Calculated properties

We ran PET-MAD-S 1.6 (machine-learned potential) on TiLiNO (No. 187) and found that its G_VRH is 69.97 GPa, its Hill-averaged Young's modulus is 184.5 GPa, its C11 is 238.7 GPa, its C12 is 190.3 GPa, its C13 is 57.07 GPa and its C33 is 439.4 GPa.

We ran MACE-MPA-0 (machine-learned potential) on Rh2MoTi3 (No. 164) and found that its G_VRH is 70.81 GPa, its Hill-averaged Young's modulus is 191.1 GPa, its C11 is 297.5 GPa, its C12 is 166.4 GPa, its C13 is 167.7 GPa and its C33 is 301.7 GPa.

When GaAlMgO4 (No. 74) is calculated with PBEsol, the G_VRH is 88.33 GPa, the Hill-averaged Young's modulus is 228.5 GPa, the MgAl2O4–MgGa2O4 mixing energy (Fd-3m endmembers as reference) is 7.097 meV/atom, the Hill-averaged Poisson ratio is 0.294, the polycrystalline longitudinal sound velocity is 8.292 km/s and the polycrystalline transverse sound velocity is 4.482 km/s.

When NpTh3O4Se4 (No. 107) is calculated with MACE-MPA-0 (machine-learned potential), the G_VRH is 46.89 GPa, the Hill-averaged Young's modulus is 123.7 GPa, the ω_max(Γ) of the simulation cell is 501.4 cm⁻¹, the NpOSe–ThOSe mixing energy (P4/nmm endmembers as reference) is 27.01 meV/atom, the Hill-averaged Poisson ratio is 0.319 and the polycrystalline longitudinal sound velocity is 4.277 km/s.

We ran MACE-MPA-0 (machine-learned potential) on CoYF6 (No. 148) and found that its G_VRH is 13.42 GPa, its Hill-averaged Young's modulus is 22.98 GPa, its C11 is 30.34 GPa, its C12 is -20.48 GPa, its C13 is 0.42 GPa and its C33 is 44.95 GPa.

We ran MACE-MPA-0 (machine-learned potential) on Co2Zn2SnGe (Cm) (2 + 2 superlattice) and found that its G_VRH is 52.91 GPa, its Hill-averaged Young's modulus is 134.9 GPa, its Hill-averaged Poisson ratio is 0.275, its polycrystalline longitudinal sound velocity is 4.720 km/s, its polycrystalline transverse sound velocity is 2.629 km/s and its Debye temperature (elastic) is 346.6 K.

When RuNiSrGe2 (No. 119) is calculated with PET-OMat-S (machine-learned potential), the G_VRH is 46.15 GPa, the Hill-averaged Young's modulus is 115.2 GPa, the C11 is 153.8 GPa, the C12 is 58.33 GPa, the C13 is 55.12 GPa and the C33 is 80.65 GPa.

When Ca2Ni4AgP3 (P-4m2) is calculated with PBEsol, the G_VRH is 38.32 GPa, the Hill-averaged Young's modulus is 104.6 GPa, the C11 is 191.1 GPa, the C12 is 71.09 GPa, the C13 is 116.1 GPa and the C33 is 184.6 GPa.

We ran rVV10 on C14F8S2 (P21/c) and found that its G_VRH is 3.68 GPa, its Hill-averaged Young's modulus is 10.14 GPa and its Hill-averaged Poisson ratio is 0.378.

We ran PET-MAD-S 1.6 (machine-learned potential) on ordered SrHg2Al0.5In0.5Si (No. 5) and found that its G_VRH is 16.80 GPa, its Hill-averaged Young's modulus is 45.39 GPa, its Hill-averaged Poisson ratio is 0.351, its polycrystalline longitudinal sound velocity is 3.003 km/s, its polycrystalline transverse sound velocity is 1.438 km/s and its Debye temperature (elastic) is 166.8 K.

We ran vdW-DF2 on SiF4 (No. 217) and found that its G_VRH is 5.29 GPa, its Hill-averaged Young's modulus is 13.94 GPa, its C11 is 14.47 GPa, its C12 is 11.84 GPa and its C44 is 12.05 GPa.

When Ti2Sc2O7 (No. 227) is calculated with rigid-ion Morse (force field), the G_VRH is 79.56 GPa, the Hill-averaged Young's modulus is 208.6 GPa, the C11 is 384.7 GPa, the C12 is 83.53 GPa, the C44 is 50.38 GPa and the Hill-averaged Poisson ratio is 0.311.